Hf₂Sn₃S₆Se₄ (P3m1)
functional: r2SCAN+D3(BJ)
volume of the conventional unit cell: 358.1 Å³
number of atoms in the cell: 15

Cd3MnTe4 (Pmm2)
functional: DFT-PBEsol
volume of the conventional unit cell (Z = 1): 262.8 Å³
volume per atom: 32.85 Å³

Mo3B4 (Immm)
functional: r2SCAN+rVV10
volume of the conventional unit cell: 133.9 Å³
number of formula units Z: 2
volume per atom: 9.562 Å³

AgCs₂GaF₆ (P3̄m1)
functional: DFT-PBEsol
volume of the conventional unit cell: 202.7 Å³
number of formula units Z: 1

NaLiCu2Te2 (P4/nmm)
functional: DFT-HSE06
volume of the conventional unit cell: 253.3 Å³
number of atoms in the cell: 12
volume per atom: 21.11 Å³

Hg₂Ge₂P₃Bi (C2)
functional: DFT-PBEsol
volume of the conventional unit cell: 394.7 Å³
number of atoms in the cell: 16
volume per atom: 24.67 Å³

Li₄UO₅ (I4/m)
functional: DFT-r2SCAN
volume of the conventional unit cell: 198.8 Å³
number of atoms in the cell: 20
volume per atom: 9.940 Å³

cubic BaTiO3 (Pm-3m)
functional: DFT-r2SCAN
volume of the conventional unit cell (Z = 1): 63.70 Å³

Zn₂SO (Pm)
functional: DFT-r2SCAN
volume of the conventional unit cell: 183.2 Å³
number of formula units Z: 3

NbCu2 (Fd-3m)
functional: r2SCAN-L
remark: doubtful: the cell isn't fully relaxed
volume of the conventional unit cell (24 atoms): 330.7 Å³

GaB26As27 (F-43m)
functional: DFT-r2SCAN
volume of the conventional unit cell: 3022 Å³
number of atoms in the cell: 216
volume per atom: 13.99 Å³

ordered Ba₀.₅Sr₁.₅MgSbAs (Cm)
functional: MS1
volume of the conventional unit cell (20 atoms): 660.5 Å³